PSc2Tl (R-3m)
functional: r2SCAN+rVV10
unit cell volume (hexagonal axes, 12 atoms): 261.0 Å³

AlGeK (P-6m2)
functional: r2SCAN
unit cell volume: 86.79 Å³
number of formula units Z: 1